Calculated properties

According to r²SCAN, Hf3VRh2 in P4/mmm has a Hf 5d partial density of states at the Fermi level per eV per Hf atom of 0.65, a V 3d partial density of states at the Fermi level per eV per V atom of 0.68 and a Rh 4d partial density of states at the Fermi level per eV per Rh atom of 0.42.

At the r²SCAN level, Cu2Rb2Se4Th in C2/m shows a calculated Eg of 1.11 eV.

At the r2SCAN+U level, AlCrF6Ga in C2 shows a C44 of 11.2 GPa, a C55 of 9.7 GPa, a C66 of 14.1 GPa, a C15 of 0.9 GPa, a C25 of -5.8 GPa and a C35 of -3.2 GPa.

According to r²SCAN, CoIr5 in C2/m has a bandgap calculated with spin–orbit coupling (SOC) of 0.00 eV.

At the r2SCAN+rVV10 with HSE06 band edges level, an As_{S} center in hafnium trisulphide in Cmcm (Wyckoff site 8g, x = 0.2, y = 0.91, z = 0.25) shows a zero-phonon line for hole capture in charge state -1 of 1.20 eV, a reorganization energy for hole capture by the q = -1 defect of 0.25 eV, a mean phonon energy of the q → q + 1 hole-capture transition with q = -1 of 28 meV, a lower bound to the Huang-Rhys S factor for hole capture at a centre in charge state -1 of 8.9, a classical hole capture barrier from the configuration coordinate diagram (initial charge -1) of 0.92 eV and an emission peak energy for radiative hole capture in charge state -1 of 0.95 eV.

At the r2SCAN+U level, Fe2O7V2 in C2/m shows a Fe 3d orbital occupancy per atom of 6.1, a Fe 3d-band center vs. VBM (occupied states) of -3.66 eV, a V 3d orbital occupancy per atom of 2.9, a V 3d-band center vs. VBM (occupied states) of -5.30 eV, an O 2p orbital occupancy per atom of 4.9 and an O 2p-band center vs. VBM (occupied states) of -4.43 eV.

According to r²SCAN, Al3Ir2Y in P6/mmm has a C11 of 245 GPa, a C12 of 87.1 GPa, a C13 of 100 GPa, a C33 of 353 GPa and a C44 of 80.7 GPa.

At the rMS-RPBEl level, ordered Tl2Se2.5Te0.5 in I4/m (P = 1 GPa) shows a density of states N(E) averaged over approximately EF ± 0.2 eV of 0.504 states/eV per atom.

At the r²SCAN level, hexagonal neodymium trihydroxide (remark: 4f levels left out) shows a band gap pressure coefficient of 42.9 meV/GPa, a calculated hydrostatic deformation potential of the gap (dE_g/dlnV) of -3.04 eV, a calculated logarithmic volume derivative of the minimum direct bandgap of -3.04 eV and a bulk modulus (K) of 70.8 GPa.

At the r2SCAN+rVV10 level, ordered ZnTe0.25Se0.75 in P-43m shows a per-axis rms displacement of Zn atoms from equilibrium at 0 K of 0.049 angstrom, a per-axis rms displacement of Te atoms from equilibrium at 0 K of 0.038 angstrom and a per-axis rms displacement of Se atoms from equilibrium at 0 K of 0.042 angstrom.

At the r²SCAN level, F5HfRb in Cmce shows a formation energy per atom of -3.86 eV atom⁻¹.

At the r2SCAN+rVV10 level, Ca4Se3S in P4/mmm (at 300 K) shows an upper cut-off frequency enclosing 50% of the integrated spectral thermal conductivity κ(ω) for 100 nm grains of 99 cm-1 and an upper cut-off frequency enclosing 90% of the integrated spectral thermal conductivity κ(ω) for 100 nm grains of 156 cm-1.

According to r2SCAN+rVV10, La5Te4Zn in I4/m has a hyperbolic window width of 0.00 eV and a mean ε2 over 800–2500 nm (interband only, no Drude term) of 26.

According to r²SCAN, La3Pt7Rh2 in R-3m has a mean ε2 over 800–2500 nm (interband only, no Drude term) of 44.

At the SevenNet-l3i5 (machine-learned potential) level, Si5CGe4 in R3m (-3% uniaxial strain along [0001], other dimensions held) shows a lowest zone-center optical phonon frequency (negative if imaginary) of 54.76 cm-1.

According to HSE06, Rb2TaNiS4 in Fddd has a calculated Eg (direct) of 2.56 eV and a bandgap calculated with spin–orbit coupling (SOC) of 2.55 eV.